DFT results

YInAl2N4 [I-4]; PBEsol; cell volume V: 210.8 Å³; number of atoms in the cell: 16
Hf2TiN [Cmmm]; MS1; cell volume V (Z = 2): 130.0 Å³
Sr3CdFe2O6 [C2/m]; PW91; cell volume V (Z = 2): 348.4 Å³; volume per atom: 14.52 Å³
ScGa3O6 [P1]; r2SCAN; cell volume V (10 atoms): 105.9 Å³; volume per atom: 10.59 Å³
SiGe [I-4m2]; PBEsol; cell volume V: 66.47 Å³; number of atoms in the cell: 4
SrCo3O4 [P4/mmm]; SevenNet-l3i5 (machine-learned potential); cell volume V (8 atoms): 114.5 Å³; volume per atom: 14.31 Å³
La2BiAl3O9 [P-3m1]; PBE; cell volume V (15 atoms): 165.5 Å³
AlGa3O6 [Cm]; LDA; cell volume V: 201.3 Å³; number of formula units Z: 2
TiMo5 [Cmmm]; r2SCAN; cell volume V: 187.1 Å³; number of formula units Z: 2; volume per atom: 15.59 Å³
zinc antimonite [P4_2/mbc]; r2SCAN+rVV10; cell volume V (28 atoms): 425.6 Å³; volume per atom: 15.20 Å³
zinc monoselenide [P6_3/mmc]; PET-OMAD-S (machine-learned potential); cell volume V (Z = 2): 74.04 Å³
Pd3Ag2Au3 [I-4m2]; r2SCAN; cell volume V (Z = 2): 262.6 Å³
C12H28NiP2Se4 [P21/c]; r2SCAN+rVV10; cell volume V: 985.3 Å³; number of formula units Z: 2; volume per atom: 10.48 Å³
Mg3RuC4 [Immm]; PBEsol; cell volume V: 176.7 Å³; number of atoms in the cell: 16
Mg3Zn3Se5Te [P3m1]; r2SCAN; cell volume V (Z = 1): 305.9 Å³
SnPbS2 [P4/mmm]; PET-OMAD-S (machine-learned potential); cell volume V: 98.76 Å³; number of atoms in the cell: 4